compound & space group & method & r2SCAN gap with the coupling [eV] \\
\hline
AgBiGe$_2$O$_6$ & C2/c & r2SCAN + spin-orbit coupling & 2.49 \\
BiIn2AlSe6 & C2/c & r2SCAN + spin-orbit coupling & 1.27 \\